First-principles data

Within r2SCAN, with faces that a learned potential relaxed and DFT didn't, Ta₄Hf₄GeSi₈As₃SeS₃ (P4mm) is found to have a 5 nm particle formation energy from slabs optimized with a machine learning potential rather than DFT of -0.672 eV/atom.